## Ti3Ru3IrPt2Sn3 (Imm2), +0.75% uniaxial strain along [100]
r²SCAN results
remark: doubtful: the average over energy may be far from the value at the Fermi level itself, and can even change the other way
D(E) averaged from about 0.4 eV below to about 0.4 eV above EF: 0.322 states/eV per atom

## trigonal MnRhP (P31m, #157), Cu substitutional on Rh, 1 in 9
HISS results
D(E) averaged from about 0.4 eV below to about 0.4 eV above EF: 0.299 states/eV per atom
spin polarization P close to the Fermi level: -11.92 %
net spin magnetization integrated over the cell: 33.02 μ_B
largest on-site spin moment: 4.102 μ_B

## tetragonal PbO₂ (I4₁/amd, #141)
AM05 results
D(E) averaged from about 0.4 eV below to about 0.4 eV above EF: 0.762 states/eV per atom

## hexagonal Ba₅Al₅Si (P6̄m2, #187)
HSE12s results
remark: doubtful
D(E) averaged from about 0.4 eV below to about 0.4 eV above EF: 0.339 states/eV per atom

## tetragonal Mg₈In (I4/mmm, #139)
SG4 results
D(E) averaged from about 0.4 eV below to about 0.4 eV above EF: 0.398 states/eV per atom

## tetragonal ZrNi₄P₂ (P4₂/mnm, #136), Hf substitutional on Zr, 1 in 4
MGGAC results
remark: doubtful: the average over energy may be far from the value at the Fermi level itself, and can even change the other way
D(E) averaged from about 0.4 eV below to about 0.4 eV above EF: 0.681 states/eV per atom

## trigonal Au₃In₃BiSb₂ (P3m1, #156), Ga substitutional on Au (next to 4 In and 4 Sb), 1 in 12
r²SCAN results
remark: doubtful
D(E) averaged from about 0.4 eV below to about 0.4 eV above EF: 0.362 states/eV per atom

## Zr2PdZn2 (P4/mbm), neutral Zr-on-Zn antisite, 30-atom cell
r2SCAN+SOC results
D(E) averaged from about 0.4 eV below to about 0.4 eV above EF: 0.648 states/eV per atom

## Hf5TaAg2 (P-4m2)
GGA-PBEsol results
D(E) averaged from about 0.4 eV below to about 0.4 eV above EF: 0.909 states/eV per atom
mixing enthalpy with respect to Pm3̄n Ta₃Ag and Pm3̄n Hf₃Ag: -6.449 meV atom⁻¹

## tetragonal FePtPdNi (I4̄m2, #119), neutral Pt antisite on the Pd site, 32-atom cell
r²SCAN results
D(E) averaged from about 0.4 eV below to about 0.4 eV above EF: 0.732 states/eV per atom
spin polarization P close to the Fermi level: -61.42 %
net spin magnetization integrated over the cell: 39.27 μ_B
largest on-site spin moment: 3.426 μ_B

## tetragonal BaZnIn₃ (I4mm, #107)
HSE results
D(E) averaged from about 0.4 eV below to about 0.4 eV above EF: 0.311 states/eV per atom

## orthorhombic Ta₂Nb₄As₃P₃ (Imm2, #44), neutral As-site vacancy (site 1 of 3), 48-atom cell
mBEEF results
D(E) averaged from about 0.4 eV below to about 0.4 eV above EF: 0.300 states/eV per atom

## orthorhombic Pd₅Au₂Cu (Pbam, #55), Li substitutional on Pd (site 3 of 3), 1 in 20
GGA-PBEsol results
D(E) averaged from about 0.4 eV below to about 0.4 eV above EF: 1.015 states/eV per atom

## monoclinic Nb₃SeTe₈ (C2/m, #12), +1.12% shear strain between [100] and [010]
HSE06+D3(BJ) results
D(E) averaged from about 0.4 eV below to about 0.4 eV above EF: 0.442 states/eV per atom
strain-induced change in total energy: 0.240 meV atom⁻¹
σ_shear: 0.269 GPa

## orthorhombic Fe₃Co₂Pt₆Ni (Amm2, #38), at 1.5 GPa
GGA-PBEsol results
D(E) averaged from about 0.4 eV below to about 0.4 eV above EF: 1.017 states/eV per atom
spin polarization P close to the Fermi level: -40.20 %
largest on-site spin moment: 2.939 μ_B

## tetragonal TiTaCo₂Al₄ (P4mm, #99), Zn substitutional on Al (next to 4 Co and 4 Ti), 12.5% Zn
SCAN+rVV10 results
D(E) averaged from about 0.4 eV below to about 0.4 eV above EF: 0.641 states/eV per atom

## Pd4Si (Fdd2), Ga substituting for Si, 1 in 6
GGA-PBEsol results
D(E) averaged from about 0.4 eV below to about 0.4 eV above EF: 0.536 states/eV per atom

## trigonal TiNi₂Si₆ (P3̄m1, #164), Hf substitutional on Ti, 1 in 4
DFT-LDA results
D(E) averaged from about 0.4 eV below to about 0.4 eV above EF: 0.395 states/eV per atom

## NbWS3Se (P3m1)
HSE results
D(E) averaged from about 0.4 eV below to about 0.4 eV above EF: 0.322 states/eV per atom

## CaRuCoSi2 (I-4m2), Ni substituting for Co, 1 in 5
r2SCAN-L results
D(E) averaged from about 0.4 eV below to about 0.4 eV above EF: 0.471 states/eV per atom

## Sc8ZrN6 (R-3)
GGA-PBEsol results
D(E) averaged from about 0.4 eV below to about 0.4 eV above EF: 0.362 states/eV per atom
arithmetic mean of the Voigt and Reuss shear moduli: 78.97 GPa
isotropic Young's modulus in the Voigt–Reuss–Hill (VRH) scheme: 197.9 GPa
elastic stiffness constant C11: 314.7 GPa
elastic stiffness constant C12: 77.25 GPa
elastic stiffness constant C13: 50.37 GPa

## monoclinic Sn₆AsTe₃S₂ (C2/m, #12)
GGA-PBEsol results
D(E) averaged from about 0.4 eV below to about 0.4 eV above EF: 0.325 states/eV per atom
arithmetic mean of the Voigt and Reuss shear moduli: 24.29 GPa
isotropic Young's modulus in the Voigt–Reuss–Hill (VRH) scheme: 63.50 GPa
isotropic Poisson ratio (VRH): 0.307
longitudinal wave speed cL in a polycrystal: 3.714 km s⁻¹
transverse sound velocity vt of the polycrystalline aggregate: 1.959 km s⁻¹

## orthorhombic Sc₂Zn₃Ge (Fmmm, #69)
vdW-DF-C09 results
D(E) averaged from about 0.4 eV below to about 0.4 eV above EF: 0.544 states/eV per atom

## tetragonal IrRh₂Ni₅ (I4/mmm, #139)
r²SCAN results
D(E) averaged from about 0.4 eV below to about 0.4 eV above EF: 1.218 states/eV per atom
spin polarization P close to the Fermi level: -39.19 %
largest on-site spin moment: 0.948 μ_B

## tetragonal LaTi₂Ir₂ (I4/mmm, #139)
r2SCAN+SOC results
D(E) averaged from about 0.4 eV below to about 0.4 eV above EF: 0.838 states/eV per atom

## SnP2 (Pa-3)
HSEsol results
D(E) averaged from about 0.4 eV below to about 0.4 eV above EF: 0.155 states/eV per atom

## trigonal HfPtGe (P31m, #157), Ir substitutional on Pt, 1 in 9
r2SCAN+SOC results
remark: doubtful: the cells may differ in a second way, such as a distortion that only some of them made, so their differences needn't come from the stated change
D(E) averaged from about 0.4 eV below to about 0.4 eV above EF: 0.333 states/eV per atom

## tetragonal Cr₄Al₅ (I4/mmm, #139)
vdW-DF2 results
D(E) averaged from about 0.4 eV below to about 0.4 eV above EF: 1.083 states/eV per atom
spin polarization P close to the Fermi level: 0.55 %
largest on-site spin moment: 0.659 μ_B

## VNiSi (Pnma), -3% biaxial strain in the (010) plane, other dimensions held
GGA-PBEsol results
D(E) averaged from about 0.4 eV below to about 0.4 eV above EF: 0.776 states/eV per atom
strain-induced change in total energy: 33.20 meV atom⁻¹
mean in-plane stress (negative in compression): -16.03 GPa

## tetragonal Hf₄GaPbAs₆ (I4̄2m, #121)
GGA-PBEsol results
D(E) averaged from about 0.4 eV below to about 0.4 eV above EF: 0.395 states/eV per atom
arithmetic mean of the Voigt and Reuss shear moduli: 50.31 GPa
isotropic Young's modulus in the Voigt–Reuss–Hill (VRH) scheme: 131.6 GPa
elastic stiffness constant C11: 247.8 GPa
elastic stiffness constant C12: 20.82 GPa
elastic stiffness constant C13: 69.51 GPa

## La2Cu4Ga3Sn (P-4m2), neutral Sn-on-Ga antisite (4-fold site), 30-atom cell
HSE results
D(E) averaged from about 0.4 eV below to about 0.4 eV above EF: 0.423 states/eV per atom

## orthorhombic Fe₅Co₆Ga (Immm, #71)
r²SCAN results
D(E) averaged from about 0.4 eV below to about 0.4 eV above EF: 0.295 states/eV per atom
spin polarization P close to the Fermi level: -4.45 %
largest on-site spin moment: 3.055 μ_B